DFT results

Sr2Sn2AsP in P4mm by PBEsol with spin–orbit coupling → superconducting pairing gap 0.086 meV, superconducting London penetration depth 60 nm, coherence length ξ 1300 nm, electronic heat capacity coefficient renormalised by electron-phonon coupling 5.9 mJ/(K² mol of formula units), Fermi-level density of states g(EF) summed over spin 0.28 per eV per atom, intraband plasma frequency Ωp 4.0 eV
WMo2MnB4 in Amm2 by r2SCAN meta-GGA → elastic stiffness constant C44 215 GPa, elastic stiffness constant C55 205 GPa, elastic stiffness constant C66 239 GPa